Simulation summary

Formula & Space group & Theory & Result \\
\hline
ZnGaNO & Pca2$_{1}$ & PET-OMat-S (machine-learned potential) & volume of the conventional unit cell 193.4 Å³; number of formula units Z 4; volume per atom 12.09 Å³ \\
Tl$_{4}$Tb$_{3}$ErS$_{8}$ & R$\bar{3}$m & r2SCAN+rVV10 & unit cell volume (hexagonal axes, 48 atoms) 1234 Å³; volume per atom 25.71 Å³ \\
K$_{2}$AgAuS$_{2}$ & Ama2 & PET-OMat-S (machine-learned potential) & unit cell volume 1245 Å³; number of atoms in the cell 48 \\
TaNb2N3 & Cm & PET-MAD-S 1.6 (machine-learned potential) & unit cell volume (12 atoms) 130.4 Å³ \\
Zr3Mo2 & R-3m & r2SCAN+SOC & unit cell volume (hexagonal axes, Z = 3) 295.4 Å³ \\
Tl$_{2}$InGaSe$_{4}$ & I$\bar{4}$2m & PBEsol & unit cell volume 418.3 Å³; number of atoms in the cell 16 \\
trigonal Te & - & LDA & cell volume V 93.23 Å³; number of atoms in the cell 3 \\
Hf$_{3}$Ga$_{2}$ & P4/mbm & r²SCAN & conventional cell volume (Z = 2) 191.1 Å³; volume per atom 19.11 Å³ \\